Formula, Space group, Method, Remark, Result
Li4ZrTiO6, No. 5, vdW-DF-cx, -, volume of the conventional unit cell 226.0 Å³; number of formula units Z 2; volume per atom 9.417 Å³
Ta2PbC, No. 194, r²SCAN, -, volume of the conventional unit cell 131.8 Å³; number of formula units Z 2
Ba2SrF6, Fm-3m, r2SCAN+U, -, volume of the conventional unit cell 630.0 Å³; number of formula units Z 4
Ti4InAlC2, No. 187, GGA-PBE, -, volume of the conventional unit cell 116.6 Å³; number of atoms in the cell 8; volume per atom 14.57 Å³
HfPdGeSi, Pmn21, PET-OMat-S (machine-learned potential), -, volume of the conventional unit cell (Z = 2) 141.0 Å³; volume per atom 17.62 Å³
LaTiAsO, No. 129, r²SCAN, -, volume of the conventional unit cell 157.0 Å³; number of formula units Z 2
TaMo2CN2, No. 8, r²SCAN, -, volume of the conventional unit cell (Z = 2) 125.0 Å³; volume per atom 10.42 Å³
InN, -, GGA-PBEsol, -, volume of the conventional unit cell 61.90 Å³; number of atoms in the cell 4; volume per atom 15.48 Å³
TaNbN2, No. 187, PET-OMAD-S (machine-learned potential), -, volume of the conventional unit cell 41.76 Å³; number of atoms in the cell 4; volume per atom 10.44 Å³
LiFeAlH6, No. 149, r²SCAN, -, volume of the conventional unit cell (9 atoms) 69.12 Å³
BaPb2P2, No. 166, r2SCAN+rVV10, -, "volume of the conventional unit cell (hexagonal axes, Z = 3) 448.9 Å³"
NaHg2LaP2, No. 164, PET-OMAD-S (machine-learned potential), doubtful: it relaxed to a cell whose proportions differ from the given one's by over 8%, volume of the conventional unit cell (6 atoms) 129.8 Å³
Ba2GeBiAs, No. 11, r2SCAN+rVV10, -, volume of the conventional unit cell (Z = 2) 362.7 Å³; volume per atom 36.27 Å³
CdZn6Se3Te4, R3m, GGA-PBEsol, -, "volume of the conventional unit cell (hexagonal axes, Z = 3) 1106 Å³"
YIn3Cl6, No. 148, r2SCAN+rVV10, -, "volume of the conventional unit cell (hexagonal axes, 60 atoms) 1908 Å³"
Ti3IrAl2N, Fd-3m, r²SCAN, -, volume of the conventional unit cell (Z = 16) 1512 Å³